Calculated properties

compound, space group, functional, volume of the conventional unit cell [Å³], number of atoms in the cell
Au, "Fm-3m, no. 225", DFT (PBE), 72.79, 4